Computed values

- Ga1 Pt1 Zn2 [P4/mmm, no. 123]: PET-MAD-S 1.6 (machine-learned potential) (remark: without LO-TO splitting) top zone-centre optical mode 233 cm-1
- MgAg9Zn2 [P4/mmm]: DFT-r2SCAN average net Bader charge per Mg atom 1.57 e, average net Bader charge per Ag atom -0.24 e, average net Bader charge per Zn atom 0.32 e
- Co1 P2 Ta1 [Pnma, no. 62]: DFT-r2SCAN mean atoms-in-molecules (AIM) basin volume for Ta 12.5 Å³, mean atoms-in-molecules (AIM) basin volume for Co 10.2 Å³, mean atoms-in-molecules (AIM) basin volume for P 15.4 Å³
- vertical InOBr/MgAl2Se4 heterostructure of monolayers: r²SCAN+rVV10 E_bind 10.1 meV/Å^2, interlayer spacing 3.56 Å, interface dipole potential step -0.000798 eV
- Al1 B1 Cu2 Se4 [I-4, no. 82]: DFT-r2SCAN elastic tensor component C11 117 GPa, elastic tensor component C12 61.9 GPa, elastic tensor component C13 67.0 GPa, elastic tensor component C33 121 GPa, elastic tensor component C44 52.7 GPa, elastic tensor component C66 52.9 GPa
- Bi3 Ga1 S6 [Cmc21, no. 36], Sn(Bi), at (0.19, 0.4, 0.07) on the 8b Wyckoff position: DD-RSH-CAM trap level Et − Ev (+/-) 1.13 eV, trap depth Ec − Et (+/-) 0.99 eV
- Cd1 Cu2 Ge1 Te4 [I-4, no. 82]: r²SCAN+rVV10 Wulff-averaged surface energy 0.50 J m-2, area fraction of the dominant facet family in the Wulff shape 24 %, degree of flatness of the equilibrium particle shape 1, elongation of the Wulff shape 1.09, degree of sphericity of the equilibrium crystal habit 0.96, formation energy at a particle size of 5 nm -0.075 eV per atom
- La2 Te4 Y1 [I-42d, no. 122]: r²SCAN+rVV10 g(EF) 0.80 per eV per atom
- A15 V3Ge: DFT-r2SCAN free-carrier plasma frequency 3.52 eV, √⟨v_F²⟩ 2.22 ×10⁵ m/s, ρ·λ 9.51 ×10⁻¹⁶ Ω m², current spin polarization -17 %
- Al1 B3 C3 [C2/m, no. 12]: DFT-r2SCAN E_f -0.07 eV per atom
- Al2 Ba1 Bi2 O7 [R32, no. 155], under biaxial strain of +1.5% in the (0001) plane: DD-PBE0 calculated energy band gap 5.79 eV
- Ba8AgP5 [P21/m]: r²SCAN+rVV10 BTE-calculated LTC along the a axis at 300 K using r2SCAN 0.53 W/m-K, r2SCAN lattice thermal conductivity κL in the b direction at 300 K from the phonon Boltzmann equation 0.95 W/m-K, c-axis κ_lat at 300 K from first-principles Boltzmann transport (r²SCAN) 0.61 W/m-K, Λ at κ_cum/κL = 0.5 (r2SCAN phonon BTE, 300 K) 11.6 nm, average lattice thermal conductivity κL at 300 K without isotope scattering (Boltzmann transport equation, r2SCAN) 0.70 W/m-K, Γ_4ph/Γ_total of heat-carrying phonons at 300 K (r2SCAN, BTE) 10.0 %
- Cd6S2SeTe3 [Cm], +2% biaxial strain in the (001) plane, other dimensions held: AM05 reciprocal of the direction-averaged inverse hole effective mass 0.154 m₀, strain energy 7.248 meV per atom, mean in-plane stress (negative in compression) 1.828 GPa
- Bi1 I6 In1 Rb2 [R3, no. 146]: MACE-MPA-0 (machine-learned potential) volume per atom 50.8 Å³ per atom
- La1 O2 [Fm-3m, no. 225]: DFT-r2SCAN density of states within about 0.2 eV of the Fermi energy 1.902 states/eV per atom, mean carrier speed at the Fermi energy 1.629 10⁵ m/s, energy per atom referenced to the Immm structure 274.9 meV per atom
- Al2 S1 Te2 [C2/m, no. 12]: r²SCAN+D3(BJ) d_avg (Al site to first-shell neighbours) 2.180 Å
- Au5 La1 Si2 [Immm, no. 71]: DFT-r2SCAN width of the hyperbolic frequency range 0.00 eV, mean imaginary dielectric constant ε₂ due to interband transitions at wavelengths of 800 to 2500 nm 29
- Bi4 O12 Ti3 [Pc, no. 7]: DFT-r2SCAN (remark: signs depend on the cell's orientation) linear electro-optic coefficient r33 -14.9 pm/V, linear electro-optic coefficient r23 -8.36 pm/V, linear electro-optic coefficient r13 -4.78 pm/V, linear electro-optic coefficient r42 -3.57 pm/V, linear electro-optic coefficient r51 3.04 pm/V, linear electro-optic coefficient r62 1.95 pm/V
- Ir1 Mg1 Ru1 Si1 [F-43m, no. 216]: DFT-r2SCAN Ru-4d N(EF) per eV per Ru atom 0.57, Ir-5d N(EF) per eV per Ir atom 0.29, Si-3p N(EF) per eV per Si atom 0.14
- C2 Mo2 N3 Ti3 [R3m, no. 160], pressure: 16 GPa: DFT (LDA) density of states within about 0.2 eV of the Fermi energy 0.410 states/eV per atom
- LaPd3Al2 [Cmcm]: DFT-r2SCAN average net Bader charge per La atom 1.62 e, average net Bader charge per Pd atom -1.63 e, average net Bader charge per Al atom 1.63 e
- LiTiV2O6 [P1]: r²SCAN+U V–O nearest-neighbor distance 1.77 Å, Ti–O nearest-neighbor distance 1.87 Å, Li–O nearest-neighbor distance 2.01 Å
- Ce3 N8 Nd4 Pm1 [R-3m, no. 166]: DFT-HSE06 (remark: 4f moments left out) maximum absolute local magnetic moment on Ce (atomic-sphere integration) 0.81 μB
- amorphous Te-Ga-Ge-Sb (10 at.% Ga, 5 at.% Ge and 5 at.% Sb, balance Te): r²SCAN+D3 (remark: a learned potential made the glass) E_form -0.017 eV per atom